DFT results

crystal & symmetry & system & functional & remark & result \\
\hline
TaMo2SiC4 & P3m1 & - & DFT-PBEsol & doubtful: two programs disagree under PBEsol & C12 226.6 GPa \\
zinc-blende ZnSe & F-43m & Mo on Zn's site & r²SCAN with HSE06 band edges & - & spectral width of the emission at T = 300 K (e⁻ capture, initial q = +2) 0.32 eV \\
Mo2Fe3Si & P63/mmc & - & r²SCAN + spin-orbit coupling & - & orbital magnetic moment of iron with spins along c 0.049 μB; orbital magnetic moment of silicon with spins along c 0.002 μB \\
monoclinic Ba2KP5O15 & Pc & - & DFT-r2SCAN & - & C44 20.1 GPa; C55 26.3 GPa; C66 24.3 GPa; C15 1.8 GPa; C25 0.1 GPa; C35 7.1 GPa \\
monoclinic Al6La4O15 & C2/c & - & DFT-r2SCAN & - & C44 42.7 GPa; C55 28.9 GPa; C66 41.6 GPa; C15 -8.5 GPa; C25 -9.3 GPa; C35 -17.7 GPa \\
tetragonal Sc5Te & P4/mmm & - & DFT-r2SCAN & - & electric field gradient Vzz at Te 15.2 ×10²¹ V/m²; Te quadrupolar asymmetry parameter ηQ 0.05 \\
tetragonal Mn2ScGe2 & I4/mmm & - & DFT-r2SCAN & - & largest magnetic moment from the spin density integrated over an atomic sphere 3.29 μB \\
monoclinic Sn2CuCa8 & C2/m & - & DFT-r2SCAN & - & average volume per atom 31.7 Å3/atom \\
monoclinic C8H6CaO5 & P21/c & - & r²SCAN + spin-orbit coupling & - & r2SCAN Eg w/ SOC 3.95 eV \\
monoclinic YPbLiS3 & C2/m & - & DFT-r2SCAN & - & distance to the convex hull 29 meV/atom; cohesive energy (E_coh) 4.50 eV per atom; ρ_calc 4.91 g cm⁻³; heat of formation with spin-orbit effects included -1.563 eV per atom \\
trigonal diniobium carbide (Nb2C) & P-3m1 & - & r²SCAN + spin-orbit coupling & The undoped crystal's own electrons and holes change the coefficient by 10 μV/K or more up to 10²¹ per cm³ at 300 K, up to 10²¹ at 600 K and up to 10²¹ at 900 K, and the second set's often at heavier doping and lower temperature too. Those values, of which some even have their sign reversed, hang on the overlap, and on giving electrons and holes the same relaxation time. r2SCAN can close a real gap. HSE06 gives these bands no gap & S (undoped, 300 K) -24 μV K⁻¹; S (undoped, 600 K) -38 μV K⁻¹; S (undoped, 900 K) -42 μV K⁻¹ \\
Ga2S3 & Cm & - & DFT-r2SCAN & - & explicit (electron-phonon) part of the temperature derivative of the energy gap at 300 K -0.98 meV/K; band gap ZPR at fixed lattice parameters -197 meV; constant-volume vibrational band-gap renormalisation at 300 K -403 meV \\
monoclinic NbZrTe4 & C2/m & - & r²SCAN+rVV10 & - & ε2 at 0.5 eV excluding the intraband (Drude) term 29; ε2 at 0.75 eV excluding the intraband (Drude) term 20; ε2 at 1 eV excluding the intraband (Drude) term 17; ε2 at 1.25 eV excluding the intraband (Drude) term 12; ε2 at 1.5 eV excluding the intraband (Drude) term 8.5; ε2 at 2 eV excluding the intraband (Drude) term 6.9 \\
trigonal HgCsAsCl6 & P312 & - & r²SCAN+rVV10 & - & hole eff. mass (ab plane) 26 mₑ; effective mass of holes in the c direction 6.6 mₑ \\
single-layer SnSe/Ti(10-10) & - & - & r²SCAN+rVV10 & the sheet didn't stay whole & Wad (unrelaxed) 2.97 J m⁻²; sheet-to-surface distance 1.62 angstrom; contact work function 3.93 eV; shift of the vacuum level caused by the 2D overlayer 0.0348 eV \\
rhombohedral PaLaCa2Se6 & R3 & - & r²SCAN+rVV10 & - & me* (DOS) 34 mₑ; effective DOS Nc (T = 300 K) 4.9e+21 cm^-3; energy separation to the next conduction band 0.16 eV; effective mass (holes) 3.4 mₑ; mh* (DOS) 11 mₑ; valence-band effective DOS at 300 K 8.7e+20 cm^-3 \\